Calculated properties

* hexagonal WLa₃O₆Cl₃ [P6₃/m], at 600 K: r2SCAN percentage ratio of third-order to harmonic forces under classical thermal sampling 20, four-phonon share of heat-carrying phonon scattering in per cent 9, 100 × κC/(κP + κC) 22
* monoclinic Li₃ScB₂O₆ [P2₁/c], at 600 K: r2SCAN percentage ratio of third-order to harmonic forces under classical thermal sampling 20, four-phonon share of heat-carrying phonon scattering in per cent 18, 100 × κC/(κP + κC) 29
* tetragonal Ca₂SrSbN [P4/mmm], at 300 K: r2SCAN percentage ratio of third-order to harmonic forces under classical thermal sampling 14, four-phonon share of heat-carrying phonon scattering in per cent 15, 100 × κC/(κP + κC) 4
* monoclinic Ca₅Si₂N₆ [C2/c], at 300 K: r2SCAN percentage ratio of third-order to harmonic forces under classical thermal sampling 14, four-phonon share of heat-carrying phonon scattering in per cent 20, 100 × κC/(κP + κC) 27
* tetragonal SnBa₄P₄ [P4₂/nmc], at 600 K: r²SCAN+rVV10 percentage ratio of third-order to harmonic forces under classical thermal sampling 29, four-phonon share of heat-carrying phonon scattering in per cent 15, 100 × κC/(κP + κC) 19
* rhombohedral ScNb₃P₆O₂₄ [R3], at 300 K: r2SCAN percentage ratio of third-order to harmonic forces under classical thermal sampling 13
* monoclinic iron(III) tantalate (FeTaO₄) [P2/c], at 300 K: r²SCAN+U percentage ratio of third-order to harmonic forces under classical thermal sampling 14, four-phonon share of heat-carrying phonon scattering in per cent 4, 100 × κC/(κP + κC) 4
* tetragonal silver indium telluride (AgInTe₂) [P4̄m2], at 300 K: r²SCAN+rVV10 percentage ratio of third-order to harmonic forces under classical thermal sampling 23, four-phonon share of heat-carrying phonon scattering in per cent 37, 100 × κC/(κP + κC) 3